Simulation summary

Crystal	Symmetry	Theory	Remark	Result
rhombohedral Ca3UO6 (tricalcium uranate)	R-3, #148	r2SCAN	-	elastic stiffness C15 7.9 GPa
orthorhombic TaPd3Au2	Cmmm, #65	r2SCAN	-	elastic stiffness C11 259 GPa; elastic stiffness C12 153 GPa; elastic stiffness C13 161 GPa; elastic stiffness C22 251 GPa; elastic stiffness C23 162 GPa; elastic stiffness C33 269 GPa
monoclinic K2NaCo(CN)6	P21/c, #14	r2SCAN	-	elastic stiffness C11 28.4 GPa; elastic stiffness C12 19.6 GPa; elastic stiffness C13 11.3 GPa; elastic stiffness C22 39.0 GPa; elastic stiffness C23 12.7 GPa; elastic stiffness C33 34.7 GPa
BaSr2Ge4	Immm	r2SCAN	-	elastic stiffness C44 29.9 GPa; elastic stiffness C55 23.7 GPa; elastic stiffness C66 41.6 GPa
cubic ScPdAuGa	F-43m, #216	r2SCAN	-	elastic stiffness C11 139 GPa; elastic stiffness C12 126 GPa; elastic stiffness C44 20.9 GPa
triclinic La2As4O9	P-1, #2	r2SCAN	-	elastic stiffness C11 108 GPa; elastic stiffness C12 28.3 GPa; elastic stiffness C13 8.4 GPa; elastic stiffness C22 107 GPa; elastic stiffness C23 13.2 GPa; elastic stiffness C33 37.7 GPa
tetragonal CaIrSb2	P4/nmm, #129	r2SCAN	-	elastic stiffness C11 133 GPa; elastic stiffness C12 58.5 GPa; elastic stiffness C13 37.4 GPa; elastic stiffness C33 79.5 GPa; elastic stiffness C44 28.2 GPa; elastic stiffness C66 65.5 GPa
orthorhombic VW6Mo5	Immm, #71	r2SCAN	-	elastic stiffness C44 124 GPa; elastic stiffness C55 169 GPa; elastic stiffness C66 124 GPa
hexagonal Sc2Zn3Al	P63/mmc, #194	r2SCAN	-	elastic stiffness C11 178 GPa; elastic stiffness C12 54.3 GPa; elastic stiffness C13 46.2 GPa; elastic stiffness C33 182 GPa; elastic stiffness C44 65.4 GPa
TiZn2Al5	C2/m	r2SCAN	-	elastic stiffness C46 -37.2 GPa
Pd5Ag4Au	P4/mmm	r2SCAN	-	elastic stiffness C11 216 GPa; elastic stiffness C12 89.6 GPa; elastic stiffness C13 131 GPa; elastic stiffness C33 179 GPa; elastic stiffness C44 66.4 GPa; elastic stiffness C66 25.1 GPa
hexagonal Ba2RhTaO6	P63/mmc, #194	r2SCAN	-	elastic stiffness C11 264 GPa; elastic stiffness C12 93.4 GPa; elastic stiffness C13 105 GPa; elastic stiffness C33 267 GPa; elastic stiffness C44 77.1 GPa
tetragonal SrPd2AuGe	P4/nmm, #129	r2SCAN	-	elastic stiffness C11 137 GPa; elastic stiffness C12 51.8 GPa; elastic stiffness C13 83.5 GPa; elastic stiffness C33 159 GPa; elastic stiffness C44 47.6 GPa; elastic stiffness C66 42.3 GPa
triclinic C11H12N4O3S	P-1, #2	r2SCAN+rVV10	-	elastic stiffness C24 -2.5 GPa; elastic stiffness C25 6.4 GPa; elastic stiffness C26 -1.9 GPa; elastic stiffness C34 -3.2 GPa; elastic stiffness C35 5.1 GPa; elastic stiffness C36 0.1 GPa
monoclinic Ca3Cu3(PO4)4	P21/c, #14	r2SCAN	-	elastic stiffness C11 131 GPa; elastic stiffness C12 32.1 GPa; elastic stiffness C13 56.8 GPa; elastic stiffness C22 116 GPa; elastic stiffness C23 50.7 GPa; elastic stiffness C33 178 GPa
monoclinic BaCoTaO5	C2/c, #15	r2SCAN+U	elastically unstable	elastic stiffness C44 -9.6 GPa; elastic stiffness C55 80.9 GPa; elastic stiffness C66 38.2 GPa; elastic stiffness C15 58.7 GPa; elastic stiffness C25 16.7 GPa; elastic stiffness C35 -18.2 GPa